Crystal & Space group & System & Theory & Result \\
\hline
TaSiC2 & P-4m2 & - & GGA-PBEsol & minimum optical phonon frequency ω_min at the Γ point (imaginary modes negative) 186.4 cm^-1 \\
YAlN₂ & P3m1 & external pressure of 6 GPa & GGA-PBEsol & minimum optical phonon frequency ω_min at the Γ point (imaginary modes negative) 166.0 cm^-1; average κ_L at 300 K 25.25 W m⁻¹ K⁻¹; in-plane (⊥ c) lattice thermal conductivity at 300 K 27.38 W m⁻¹ K⁻¹; lattice thermal conductivity κ_L along c at 300 K 20.98 W m⁻¹ K⁻¹; κ_l,avg (300 K, no isotope scattering) 25.25 W m⁻¹ K⁻¹ \\
TiMoN₂ & P6̄m2 & external pressure of 6 GPa & GGA-PBEsol & minimum optical phonon frequency ω_min at the Γ point (imaginary modes negative) 254.2 cm^-1 \\
CoNi3 & R-3m & - & PET-OMat-S (machine-learned potential) & minimum optical phonon frequency ω_min at the Γ point (imaginary modes negative) 105.6 cm^-1 \\
HgZnSTe & R3m & - & Stillinger-Weber (force field) & minimum optical phonon frequency ω_min at the Γ point (imaginary modes negative) 65.98 cm^-1 \\
cubic SrF2 & Fm-3m & -1.6% biaxial strain in the (001) plane & DFT-LDA & minimum optical phonon frequency ω_min at the Γ point (imaginary modes negative) 255.7 cm^-1 \\
calcium selenide & P6₃/mmc & - & GGA-PBEsol & minimum optical phonon frequency ω_min at the Γ point (imaginary modes negative) 82.72 cm^-1; average κ_L at 300 K 11.52 W m⁻¹ K⁻¹; in-plane (⊥ c) lattice thermal conductivity at 300 K 7.707 W m⁻¹ K⁻¹; lattice thermal conductivity κ_L along c at 300 K 19.15 W m⁻¹ K⁻¹; κ_l,avg (300 K, no isotope scattering) 11.92 W m⁻¹ K⁻¹ \\
half-Heusler TiNiSi & - & - & GGA-PBE & minimum optical phonon frequency ω_min at the Γ point (imaginary modes negative) 292.8 cm^-1 \\
InAl₃Sb₂As₂ & P4̄m2 & - & PBE+D3(BJ) & minimum optical phonon frequency ω_min at the Γ point (imaginary modes negative) 52.61 cm^-1 \\
mercuric sulfate & F4̄3m & - & DFT-LDA & minimum optical phonon frequency ω_min at the Γ point (imaginary modes negative) -158.6 cm^-1 \\
AlB2-type tantalum diboride & - & +1.8% shear, axes [11̄00] and [0001] & r²SCAN & minimum optical phonon frequency ω_min at the Γ point (imaginary modes negative) 404.3 cm^-1; λ_e-ph 1.129; electron mean free path (EMFP) at 300 K 5.531 nm \\
Ga2AlNAs2 & I-4m2 & - & PET-OMAD-S+D3(BJ) (machine-learned potential) & minimum optical phonon frequency ω_min at the Γ point (imaginary modes negative) 71.10 cm^-1 \\